DFT results

Calculations on Pd$_{14}$FeTi$_{5}$ in P4/m with r2SCAN yield a net magnetic moment of 1.24 μB/formula unit.
Calculations on Co$_{2}$ZrSi$_{5}$ in Cmmm with PBE yield a total spin moment of 0.53 μB/formula unit.
Calculations on Mn$_{2}$HgCuO$_{6}$ in P1 with r2SCAN+U yield a magnetic moment of 0.00 μB per formula unit.
With HSE12, we obtain for CrCa$_{2}$O$_{3}$Br in P4/nmm (remark: not the ground state) a M$_{tot}$ of 3.00 μB per formula unit.
Calculations on LaBa$_{4}$AsS$_{4}$ in I4/m with HSE06+D3 yield a magnetic moment of 0.00 μB/formula unit.
With r2SCAN, we obtain for Mn$_{2}$SiB$_{2}$ in Cmmm a net moment of 0.00 μB/formula unit.
With r2SCAN+rVV10, we obtain for BiIn$_{2}$Se in P$\bar{3}$m1 a magnetic moment of 0.00 μB per formula unit.
With r2SCAN, we obtain for Fe$_{3}$As in P6$_{3}$/mmc a total spin moment of 8.14 μB per formula unit.